- BAlSbAs (P1): PBEsol unit cell volume (16 atoms) 327.7 Å³
- cubic PbMoO₃: r2SCAN+rVV10 cell volume (5 atoms) 63.90 Å³
- Zr4CoNiSb2 (Pm): r2SCAN volume of the unit cell 159.1 Å³, number of atoms in the cell 8
- KLiNpBr₆ (P3̄1c): r2SCAN+rVV10 volume of the conventional unit cell 602.5 Å³, number of formula units Z 2
- Cu₃CSe (Pmmm): SevenNet-l3i5 (machine-learned potential) unit cell volume 70.14 Å³, number of formula units Z 1
- Cd₃S₂Se (Immm): HSE06 unit-cell volume 254.1 Å³, number of atoms in the cell 12
- Ra₃Y₄O₉ (R32): r2SCAN volume of the conventional unit cell (hexagonal axes, Z = 3) 841.0 Å³
- Nb₃VAs₄Te₄ (C2): PBEsol cell volume V 483.5 Å³, number of formula units Z 2
- TiO (P6̄m2): PET-MAD-S 1.6 (machine-learned potential) unit cell volume (Z = 1) 19.11 Å³
- Li3As (P63/mmc): MS2 volume of the unit cell 126.3 Å³, number of formula units Z 2
- Al₄SnSiS₂ (I4̄): PET-OMat-S (machine-learned potential) unit-cell volume 378.6 Å³, number of atoms in the cell 16
- CrRhAs (P6̄2m): r2SCAN unit cell volume 134.5 Å³, number of atoms in the cell 9, volume per atom 14.94 Å³
- SnCdTe₂ (R3̄m): MACE-MPA-0 (machine-learned potential) unit-cell volume (hexagonal axes, Z = 3) 368.6 Å³, volume per atom 30.72 Å³
- Ba6Sb2I3Cl (C2/m): r2SCAN+rVV10 cell volume 999.6 Å³, number of atoms in the cell 24
- ScTi₂Fe₃ (P4/mmm): SevenNet-l3i5 (machine-learned potential) volume of the conventional unit cell 81.87 Å³, number of atoms in the cell 6
- CsMnN (P4/nmm): r2SCAN unit-cell volume (6 atoms) 156.0 Å³